Compound & Space group & Method & Result \\
\hline
CdSe & P6222 & Stillinger-Weber (force field) & cell volume (Z = 3) 160.0 Å³ \\
Ta₃Si & I4̄, #82 & HSE06 & cell volume (Z = 8) 537.9 Å³ \\
zinc tin nitride & R3m, #160 & PBEsol & cell volume (hexagonal axes, Z = 3) 164.7 Å³ \\
Ba2NiWO6 & Fm-3m & PBEsol & cell volume (Z = 4) 512.4 Å³; volume per atom 12.81 Å³ \\